Computed values

ZrTiSi2O8 (space group I-4) by DFT-r2SCAN → volume of the conventional unit cell 225.1 Å³, number of formula units Z 2